Compound, Space group, Case, Method, Result
ScRhAu2, I-4m2, "(100) surface, 6.1 Å film", PBEsol+DMFT, electronic heat capacity coefficient γ 5.656 mJ/(mol K²)
KNaCdO2, C2/c, -, r²SCAN, isochoric heat capacity (50 K) 32.5 J/(mol K); isochoric heat capacity (100 K) 66.0 J/(mol K); isochoric heat capacity (200 K) 99.0 J/(mol K); isochoric heat capacity (298 K) 111.0 J/(mol K); isochoric heat capacity (600 K) 121.0 J/(mol K); isochoric heat capacity (1000 K) 123.5 J/(mol K)
monoclinic Cd3Y4Fe2, "P2/m, No. 10", in the Mg3Y4Fe2 lattice, PBEsol+DMFT, electronic heat capacity coefficient γ 61.956 mJ/(mol K²)
VCuSi, P4/nmm, -, "PET-MAD, harmonic, on a structure that the potential relaxed and DFT didn't", ratio of the lowest phonon gap's upper edge to its lower (1 if there is no gap) by a learned potential 1.21; zero-point energy by a learned potential 46.9 meV per atom; vibrational entropy at 298 K by a learned potential 72.3 J/(mol K)